According to r²SCAN+rVV10, YNbPd2Se5 (Pmm2) has a unit-cell volume (Z = 8) of 1606 Å³. At the PET-OMAD-S (machine-learned potential) level, tetragonal PbPt4Ti4Si3 (I-42m) shows a unit-cell volume (24 atoms) of 420.2 Å³ and a volume per atom of 17.51 Å³. According to rigid-ion Morse (force field), pyrochlore gadolinium stannate has a unit-cell volume (88 atoms) of 1182 Å³. At the GGA-PBEsol level, monoclinic Fe3MoB4 (Cm) shows a unit-cell volume of 272.0 Å³, a number of formula units Z of 4 and a volume per atom of 8.501 Å³. At the r²SCAN+rVV10+SOC level, tetragonal MgBa2Te2Cl2 (I4/mmm) shows a unit-cell volume of 499.1 Å³ and a number of atoms in the cell of 14. According to HSE06, triclinic NbCaO4 (P-1) has a unit-cell volume of 169.3 Å³ and a number of atoms in the cell of 12. At the GGA-PBEsol level, B2 PtAl (Pm-3m) shows a unit-cell volume (2 atoms) of 28.66 Å³. At the GGA-PBEsol level, orthorhombic zinc tin nitride (Pna2_1) shows a unit-cell volume (Z = 4) of 213.3 Å³. At the r²SCAN+D3(BJ) level, monoclinic C3H5AuFN (P2_1/m) shows a unit-cell volume of 227.1 Å³ and a number of atoms in the cell of 22. According to r²SCAN+SOC, cubic SnRa2 (Fm-3m) has a unit-cell volume of 645.0 Å³ and a number of atoms in the cell of 12. At the r²SCAN+SOC level, tetragonal CdCaO2 (P4/mmm) shows a unit-cell volume of 53.87 Å³ and a number of formula units Z of 1. At the GGA-PBEsol level, tetragonal Au3Ca4Sb (I4/mmm) shows a unit-cell volume of 382.6 Å³, a number of atoms in the cell of 16 and a volume per atom of 23.91 Å³. According to r²SCAN+rVV10, C12H7FO3 (P-1) has a unit-cell volume of 427.8 Å³ and a number of atoms in the cell of 46. According to GGA-PBEsol, orthorhombic indium vanadate has a unit-cell volume (Z = 4) of 325.7 Å³. According to GGA-PBEsol, rhombohedral AlCdSbSe (R3m) has a unit-cell volume (hexagonal axes) of 342.0 Å³ and a number of formula units Z of 3. According to r²SCAN, MgPd2Ga (Fm-3m) has a unit-cell volume of 238.2 Å³, a number of atoms in the cell of 16 and a volume per atom of 14.89 Å³. At the r²SCAN level, monoclinic RuPSe (P2_1/c) shows a unit-cell volume (Z = 4) of 197.0 Å³. According to r²SCAN+D4, monoclinic BiSr4Br5 (C2/m) has a unit-cell volume (Z = 2) of 764.3 Å³. At the r²SCAN+D3(BJ) level, monoclinic PtClBr3 (Cc) shows a unit-cell volume of 539.8 Å³, a number of formula units Z of 4 and a volume per atom of 26.99 Å³. According to PET-OMAD-S (machine-learned potential), CaAuBi (F-43m) has a unit-cell volume of 320.1 Å³ and a number of atoms in the cell of 12. According to GGA-PBEsol, orthorhombic Cd3PBi (Cmme) has a unit-cell volume (20 atoms) of 516.2 Å³ and a volume per atom of 25.81 Å³. At the GGA-PBEsol level, orthorhombic Y4GeBiSe2 (Cmmm) shows a unit-cell volume (16 atoms) of 403.4 Å³. At the r²SCAN level, tetragonal HgLiO (I4/mmm) shows a unit-cell volume (12 atoms) of 204.1 Å³. At the r²SCAN level, cubic Mg6GdCa (Fm-3m) shows a unit-cell volume (Z = 4) of 840.6 Å³. According to HSE06, monoclinic Ga2TlCs3O6 (C2/m) has a unit-cell volume (Z = 2) of 377.1 Å³. At the MACE-MPA-0 (machine-learned potential) level, rhombohedral CuLaS3 (R-3c) shows a unit-cell volume (hexagonal axes) of 588.6 Å³ and a number of atoms in the cell of 30. According to GGA-PBE, monoclinic Bi2Au2Sr (P2_1/m) has a unit-cell volume (10 atoms) of 288.7 Å³ and a volume per atom of 28.87 Å³. At the r²SCAN+rVV10 level, cubic thallium iodide (TlI) (Fm-3m) shows a unit-cell volume of 336.1 Å³ and a number of formula units Z of 4. According to PET-OMat-S (machine-learned potential), rhombohedral ScFeLa2O6 (R-3) has a unit-cell volume (hexagonal axes, Z = 3) of 382.7 Å³ and a volume per atom of 12.76 Å³. At the r²SCAN level, tetragonal TaTi4C4 (I4/m) shows a unit-cell volume of 205.9 Å³ and a number of formula units Z of 2. According to HSE06, tetragonal CuLiO (I4/mmm) has a unit-cell volume (Z = 8) of 274.1 Å³. According to r²SCAN, AcThNi4 (P4/nmm) has a unit-cell volume of 227.2 Å³ and a number of formula units Z of 2.